crystal & symmetry & method & result \\
\hline
RbLiBeCl$_{4}$ & P2$_{1}$/m & r²SCAN & average QTAIM atomic volume of Rb 28.5 Å³; average QTAIM atomic volume of Li 3.8 Å³; average QTAIM atomic volume of Be 1.8 Å³; average QTAIM atomic volume of Cl 32.5 Å³ \\
SrYNiSe$_{3}$ & C2/m & r²SCAN & average QTAIM atomic volume of Sr 19.4 Å³; average QTAIM atomic volume of Y 14.8 Å³; average QTAIM atomic volume of Ni 14.5 Å³; average QTAIM atomic volume of Se 32.4 Å³ \\
ScMg14Zr & P4/mmm & r²SCAN & average QTAIM atomic volume of Sc 19.5 Å³; average QTAIM atomic volume of Mg 19.7 Å³; average QTAIM atomic volume of Zr 61.7 Å³ \\
LaPd2Sb2 & I4/mmm & r²SCAN & average QTAIM atomic volume of La 23.9 Å³; average QTAIM atomic volume of Pd 20.6 Å³; average QTAIM atomic volume of Sb 25.1 Å³ \\
La4PdIn12 & Im-3m & r²SCAN & average QTAIM atomic volume of La 24.3 Å³; average QTAIM atomic volume of Pd 22.8 Å³; average QTAIM atomic volume of In 26.8 Å³ \\
La3P2Te & P-3m1 & r²SCAN+rVV10 & average QTAIM atomic volume of La 23.1 Å³; average QTAIM atomic volume of P 33.0 Å³; average QTAIM atomic volume of Te 41.9 Å³ \\
Sr$_{2}$Ca$_{3}$Pt$_{2}$ & C2/m & r²SCAN & average QTAIM atomic volume of Sr 25.2 Å³; average QTAIM atomic volume of Ca 23.3 Å³; average QTAIM atomic volume of Pt 49.7 Å³ \\
CsCuUSe3 & Cmcm & r²SCAN+rVV10 & average QTAIM atomic volume of Cs 36.7 Å³; average QTAIM atomic volume of Cu 14.7 Å³; average QTAIM atomic volume of U 20.4 Å³; average QTAIM atomic volume of Se 33.9 Å³ \\
Ba$_{5}$Sm$_{8}$Mn$_{4}$O$_{21}$ & I4/m & r²SCAN+U & average QTAIM atomic volume of Ba 24.1 Å³; average QTAIM atomic volume of Sm 15.0 Å³; average QTAIM atomic volume of Mn 10.4 Å³; average QTAIM atomic volume of O 14.3 Å³ \\
Ca3MoN3 & Cmcm & r²SCAN & average QTAIM atomic volume of Ca 13.0 Å³; average QTAIM atomic volume of Mo 22.4 Å³; average QTAIM atomic volume of N 17.6 Å³ \\
CoCrO$_{4}$ & I4$_{1}$md & r²SCAN+U & average QTAIM atomic volume of Co 6.8 Å³; average QTAIM atomic volume of Cr 6.5 Å³; average QTAIM atomic volume of O 10.2 Å³ \\
KLi$_{2}$CuI$_{4}$ & I-42m & r²SCAN+rVV10 & average QTAIM atomic volume of K 22.1 Å³; average QTAIM atomic volume of Li 4.6 Å³; average QTAIM atomic volume of Cu 15.9 Å³; average QTAIM atomic volume of I 52.3 Å³ \\